Simulation summary

Ti3Co4Cu (R-3m) / revTPSS / mass density 7.57 g cm⁻³ / total DOS at the Fermi energy 0.45 per eV per atom
La12Co6Ga (Im-3) / r2SCAN with spin–orbit coupling / magnetic anisotropy energy density 0.092 MJ/m³ / E_MAE 0.050 meV per magnetic atom
ZnOs2O6 (P42/mnm) / r2SCAN / CBM effective mass 1.40 m_0
TlMnSbCl6 (P312) / r2SCAN+U+rVV10 / Cl quadrupolar coupling constant CQ (absolute value) 16.7 MHz / highest NQR transition frequency for Cl 9.44 MHz
Al2Ge2O7 (P2_1/c), electron transport / HSE06 with spin–orbit coupling / maximum power factor per unit relaxation time (PF/τ) at 600 K 7.2 ×10¹⁰ W/(m K² s) / maximum power factor per unit relaxation time (PF/τ) at 900 K 13 ×10¹⁰ W/(m K² s)
K2NaScCl6 (P2_1/c) / r2SCAN+rVV10 / Na quadrupolar coupling constant CQ (absolute value) 0.338 MHz / highest NQR transition frequency for Na 0.190 MHz / Vzz at the Sc nucleus 0.29 ×10²¹ V/m² / ηQ(Sc) 0.82 / Sc quadrupolar coupling constant CQ (absolute value) 1.54 MHz / highest NQR transition frequency for Sc 0.307 MHz
Bi2TeSe2 (R3m), at 300 K / r2SCAN+rVV10 / intragranular κ_lat along the a axis (grain size 100 nm) 1.6 W/m-K / grain-interior phonon thermal conductivity parallel to b at 100 nm grain size 1.6 W/m-K / lattice thermal conductivity along the c axis within a single 100 nm grain 0.33 W/m-K
LiBaPuBr6 (P-31c) / r2SCAN+U / average Li Bader charge 0.92 e / average Ba Bader charge 1.61 e / average Pu Bader charge 1.97 e / average Br Bader charge -0.75 e
RbMg4Mn6O15 (Im-3m) / r2SCAN+U / ⟨V_Bader⟩(Rb) 24.8 Å³ / ⟨V_Bader⟩(Mg) 4.6 Å³ / ⟨V_Bader⟩(Mn) 7.1 Å³ / ⟨V_Bader⟩(O) 13.3 Å³
Ca2InN (R-3m) / r2SCAN / volume-normalized absorption cross section of a small nanosphere in water (400–700 nm) 37 μm²/μm³ / volume-normalized absorption cross section of a small nanosphere in water (700–1350 nm) 4.1 μm²/μm³
Cs(NH3)NH2 (Pnma), electrons / HSE06 with spin–orbit coupling / 300 K Seebeck coefficient when doped to 1e+18 carriers per cubic centimeter -384 uV/K / 300 K Seebeck coefficient when doped to 1e+19 carriers per cubic centimeter -196 uV/K / 300 K Seebeck coefficient when doped to 1e+20 carriers per cubic centimeter -59 uV/K
CaEu3N2H2 (Cm) / HSE06 / calculated band gap 0.76 eV
Au3SbSe4 (I-42m) / vdW-DF2 / V/N 31.0 Å^3/atom
CoPS (cobalt phosphosulfide) (Pca2_1) / r2SCAN / electronic part of the relative permittivity (εel) 16.7 / ionic part of the relative permittivity 3.58 / optical refractive index 4.08 / linear birefringence 0.027 / reflectivity below the band gap 0.368 / αel 7.91 Å³ per formula unit
NbPt5Zn4 (P4/mmm) / r2SCAN / unscreened Drude plasma frequency ħω_p 5.90 eV / minimum Drude plasma frequency over polarization directions 5.75 eV / energy of the lowest plasmon mode 18.72 eV / quasi-static Q_LSPR (−ε1/ε2) at 633 nm 0.42 / percentage of solar radiation absorbed by an opaque slab 35 % / luminous transmittance of a 10 nm thick film 25 %
Zr3TaC2N2 (R-3m) / r2SCAN (remark: metallic, and in good metals electrons carry most of the heat) / carrier thermal conductivity at room temperature according to the Wiedemann–Franz law 39 W/m-K / ratio of bulk to shear moduli (K/G) 1.48 / longitudinal sound velocity vL 7.68 km/s / S-wave velocity VS 4.58 km/s / mean sound velocity vm 5.07 km/s / Debye temperature TD 659 K / minimal lattice thermal conductivity (k_min) 1.8 W/m-K